Computed values

PET-OMat-S (machine-learned potential) run on W2CoNiSi2 (R-3m) (remark: without LO-TO splitting) finished: top zone-centre optical mode = 286 cm⁻¹